Simulation summary

With r²SCAN, we obtain for Mg$_{15}$Sc$_{4}$Y in No. 123 a convex hull distance ΔE$_{hull}$ of 8 meV/atom, an atomisation energy per atom of 2.33 eV atom⁻¹, a density of states at the Fermi level of 0.86 per eV per atom, an unrenormalized Sommerfeld coefficient γ$_{0}$ of 40.6 mJ/(mol K²) and a density of 2.25 g cm⁻³. Calculations on Cu$_{3}$Pd$_{2}$La$_{3}$ in No. 63 with r²SCAN yield a convex hull distance ΔE$_{hull}$ of 29 meV/atom, an atomisation energy per atom of 4.44 eV atom⁻¹, a density of states at the Fermi level of 0.63 per eV per atom, an unrenormalized Sommerfeld coefficient γ$_{0}$ of 11.92 mJ/(mol K²) and a density of 7.52 g cm⁻³. With r²SCAN, we obtain for WTi$_{5}$C$_{5}$ in No. 12 a convex hull distance ΔE$_{hull}$ of 73 meV/atom, an atomisation energy per atom of 7.13 eV atom⁻¹, a density of states at the Fermi level of 0.40 per eV per atom, an unrenormalized Sommerfeld coefficient γ$_{0}$ of 10.4 mJ/(mol K²), a density of 6.63 g cm⁻³ and a ΔE$_{f}$ with SOC of -0.813 eV atom⁻¹. With r²SCAN, we obtain for AlNi$_{4}$Hf in No. 216 a convex hull distance ΔE$_{hull}$ of 75 meV/atom, an atomisation energy per atom of 5.25 eV atom⁻¹, a density of states at the Fermi level of 0.61 per eV per atom, an unrenormalized Sommerfeld coefficient γ$_{0}$ of 8.58 mJ/(mol K²), a density of 9.69 g cm⁻³ and a ΔE$_{f}$ with SOC of -0.485 eV atom⁻¹. With r²SCAN, we obtain for Ru$_{2}$ZnO$_{6}$ in No. 150 a convex hull distance ΔE$_{hull}$ of 45 meV/atom, an atomisation energy per atom of 4.61 eV atom⁻¹, a density of states at the Fermi level of 0.10 per eV per atom, an unrenormalized Sommerfeld coefficient γ$_{0}$ of 2.16 mJ/(mol K²) and a density of 6.58 g cm⁻³. Calculations on Ga$_{4}$MgSr$_{2}$Ge$_{3}$ in No. 115 with r²SCAN yield a convex hull distance ΔE$_{hull}$ of 139 meV/atom, an atomisation energy per atom of 3.16 eV atom⁻¹, a density of states at the Fermi level of 0.42 per eV per atom, an unrenormalized Sommerfeld coefficient γ$_{0}$ of 10.0 mJ/(mol K²) and a density of 5.16 g cm⁻³. Calculations on AgRh2S4 in Fd-3m with r²SCAN yield a convex hull distance ΔE$_{hull}$ of 17 meV/atom, an atomisation energy per atom of 4.15 eV atom⁻¹, a density of states at the Fermi level of 0.87 per eV per atom, an unrenormalized Sommerfeld coefficient γ$_{0}$ of 14.35 mJ/(mol K²) and a density of 5.72 g cm⁻³. Calculations on SnK$_{3}$As$_{3}$ in No. 8 with r²SCAN+rVV10 yield a convex hull distance ΔE$_{hull}$ of 56 meV/atom, an atomisation energy per atom of 2.71 eV atom⁻¹, a density of states at the Fermi level of 0.12 per eV per atom, an unrenormalized Sommerfeld coefficient γ$_{0}$ of 2.03 mJ/(mol K²), a density of 3.54 g cm⁻³ and a ΔE$_{f}$ with SOC of -0.507 eV atom⁻¹. Calculations on Sn$_{6}$Cu$_{6}$Ca in No. 71 with r²SCAN yield a convex hull distance ΔE$_{hull}$ of 103 meV/atom, an atomisation energy per atom of 3.49 eV atom⁻¹, a density of states at the Fermi level of 0.30 per eV per atom, an unrenormalized Sommerfeld coefficient γ$_{0}$ of 9.2 mJ/(mol K²), a density of 7.85 g cm⁻³ and a ΔE$_{f}$ with SOC of -0.024 eV atom⁻¹. With r²SCAN, we obtain for Au$_{4}$AgMg$_{5}$ in No. 123 a convex hull distance ΔE$_{hull}$ of 7 meV/atom, an atomisation energy per atom of 3.04 eV atom⁻¹, a density of states at the Fermi level of 0.27 per eV per atom, an unrenormalized Sommerfeld coefficient γ$_{0}$ of 6.5 mJ/(mol K²), a density of 9.60 g cm⁻³ and a ΔE$_{f}$ with SOC of -0.540 eV atom⁻¹. Calculations on Y3NiGe3 in C2/m with r²SCAN yield a convex hull distance ΔE$_{hull}$ of 6 meV/atom, an atomisation energy per atom of 5.01 eV atom⁻¹, a density of states at the Fermi level of 0.50 per eV per atom, an unrenormalized Sommerfeld coefficient γ$_{0}$ of 8.26 mJ/(mol K²) and a density of 6.25 g cm⁻³. Calculations on Ni$_{5}$SbAs in No. 123 with r²SCAN yield a convex hull distance ΔE$_{hull}$ of 12 meV/atom, an atomisation energy per atom of 4.27 eV atom⁻¹, a density of states at the Fermi level of 0.77 per eV per atom, an unrenormalized Sommerfeld coefficient γ$_{0}$ of 12.74 mJ/(mol K²), a density of 9.07 g cm⁻³ and a ΔE$_{f}$ with SOC of -0.167 eV atom⁻¹. With r²SCAN, we obtain for Pd$_{2}$La$_{2}$Si in No. 15 a convex hull distance ΔE$_{hull}$ of 66 meV/atom, an atomisation energy per atom of 5.01 eV atom⁻¹, a density of states at the Fermi level of 0.31 per eV per atom, an unrenormalized Sommerfeld coefficient γ$_{0}$ of 3.65 mJ/(mol K²) and a density of 7.76 g cm⁻³. Calculations on SnPd$_{5}$Sc$_{6}$ in No. 65 with r²SCAN yield a convex hull distance ΔE$_{hull}$ of 35 meV/atom, an atomisation energy per atom of 4.84 eV atom⁻¹, a density of states at the Fermi level of 0.63 per eV per atom, an unrenormalized Sommerfeld coefficient γ$_{0}$ of 17.9 mJ/(mol K²), a density of 6.83 g cm⁻³ and a ΔE$_{f}$ with SOC of -0.849 eV atom⁻¹. Calculations on In$_{2}$Ir$_{2}$Mg in No. 71 with r²SCAN yield a convex hull distance ΔE$_{hull}$ of 27 meV/atom, an atomisation energy per atom of 4.47 eV atom⁻¹, a density of states at the Fermi level of 0.32 per eV per atom, an unrenormalized Sommerfeld coefficient γ$_{0}$ of 3.70 mJ/(mol K²), a density of 11.69 g cm⁻³ and a ΔE$_{f}$ with SOC of -0.300 eV atom⁻¹. With r²SCAN, we obtain for Ni$_{3}$Mg$_{2}$P in No. 166 a convex hull distance ΔE$_{hull}$ of 0.0 meV/atom, an atomisation energy per atom of 3.94 eV atom⁻¹, a density of states at the Fermi level of 0.52 per eV per atom, an unrenormalized Sommerfeld coefficient γ$_{0}$ of 7.38 mJ/(mol K²) and a density of 5.61 g cm⁻³.